DFT results

HeCs2SiF6 (I4/mmm)
functional: r²SCAN0
unit cell volume: 414.0 Å³
number of formula units Z: 2

ordered MgSe0.75S0.25 (P-43m)
functional: rev-vdW-DF2
unit cell volume (8 atoms): 210.1 Å³

Mo7Sb8Se14 (P3)
functional: r2SCAN
cell volume: 825.3 Å³
number of formula units Z: 1

AlBN2 (P-6m2)
functional: LDA
unit cell volume (4 atoms): 43.00 Å³

In6PAs2Sb3 (Cm)
functional: r2SCAN
volume of the unit cell (24 atoms): 750.5 Å³
volume per atom: 31.27 Å³

YScSb (P4/nmm)
functional: SCAN
cell volume: 152.6 Å³
number of formula units Z: 2
volume per atom: 25.43 Å³

Lu5MgAl5SiO18 (P21)
functional: r2SCAN
unit cell volume (60 atoms): 579.0 Å³
volume per atom: 9.650 Å³

NaLiNb2O6 (R3)
functional: MACE-MPA-0 (machine-learned potential)
unit-cell volume (hexagonal axes): 359.7 Å³
number of atoms in the cell: 30

gallium(III) phosphate (Pna21)
functional: HSE06
unit cell volume: 418.3 Å³
number of atoms in the cell: 24

Cs2ScLuS4 (P-3m1)
functional: r2SCAN
conventional cell volume: 214.6 Å³
number of atoms in the cell: 8
volume per atom: 26.83 Å³

SbO2IF8 (P21/c)
functional: r²SCAN+D3(BJ)
remark: doubtful
unit cell volume: 656.2 Å³
number of formula units Z: 4
volume per atom: 13.67 Å³

Rh5Pt (Cmmm)
functional: r2SCAN
unit cell volume: 167.8 Å³
number of formula units Z: 2
volume per atom: 13.98 Å³

Bi2ScAlO6 (R3)
functional: SevenNet-0 (machine-learned potential)
volume of the conventional unit cell (hexagonal axes, Z = 3): 379.9 Å³

CuSb2As2I (P-1)
functional: r2SCAN
unit-cell volume (Z = 2): 359.8 Å³

Ta3Mo (I4/mmm)
functional: PBEsol
unit-cell volume (Z = 4): 271.4 Å³
volume per atom: 16.96 Å³

Co5Si3 (Cmmm)
functional: PBEsol
unit cell volume (Z = 2): 164.0 Å³

hcp hafnium metal (P63/mmc)
functional: PBEsol
cell volume (2 atoms): 43.21 Å³

Ag2ZnBr4 (Fddd)
functional: r²SCAN+D4
unit cell volume (56 atoms): 1581 Å³

Ca8Rh (Fm-3m)
functional: r2SCAN
cell volume V (Z = 4): 1408 Å³

hafnium(IV) sulfide (I4/m)
functional: PET-OMat-S (machine-learned potential)
unit cell volume (Z = 8): 634.7 Å³
volume per atom: 26.45 Å³

Li8TiSnO8 (Amm2)
functional: HSE06
unit cell volume (36 atoms): 366.3 Å³

rhodium triphosphide (Im-3)
functional: r2SCAN
conventional cell volume: 517.1 Å³
number of atoms in the cell: 32

Mo3Co3Pt2 (Pmm2)
functional: MACE-MPA-0 (machine-learned potential)
cell volume: 114.0 Å³
number of atoms in the cell: 8

Y2Ag4In3 (P-3m1)
functional: SevenNet-l3i5 (machine-learned potential)
unit cell volume (Z = 1): 200.3 Å³

TaAuZn (P4/nmm)
functional: r2SCAN
unit cell volume (Z = 2): 98.10 Å³
volume per atom: 16.35 Å³

CaTl2Bi (P4/mmm)
functional: r²SCAN+rVV10
cell volume V (Z = 1): 117.1 Å³

sodium lanthanum disulfide (P63/mmc)
functional: r²SCAN+rVV10
unit-cell volume: 206.3 Å³
number of formula units Z: 2

MnRh2Al (P4/mmm)
functional: HSE06
unit cell volume: 54.98 Å³
number of atoms in the cell: 4

Rb2NbBr2I4 (C2/m)
functional: vdW-DF-cx
unit cell volume: 662.0 Å³
number of formula units Z: 2

Co2PtNi3 (R-3m)
functional: PBEsol
unit cell volume (hexagonal axes, 36 atoms): 406.4 Å³

NiAl2 (Fm-3m)
functional: r2SCAN
unit cell volume (Z = 4): 178.9 Å³
volume per atom: 14.91 Å³

Sr2RuO5 (P21/c)
functional: HSE06
unit cell volume (Z = 4): 472.6 Å³
volume per atom: 14.77 Å³